DFT results

Crystal; Space group; Theory; Result
Ge2SSe; Pmc21; rVV10; "unit cell volume 190.8 Å³; number of formula units Z 2; volume per atom 23.85 Å³"
La3NbSb5; P63/mcm; DFT-PBEsol; "volume of the unit cell (18 atoms) 479.4 Å³; volume per atom 26.64 Å³"
AgCeSb2; P4/nmm, no. 129; r2SCAN+rVV10; "unit cell volume (Z = 2) 204.5 Å³; volume per atom 25.56 Å³"
CLiMgN5; P2/m, no. 10; r2SCAN+rVV10; unit cell volume (8 atoms) 84.48 Å³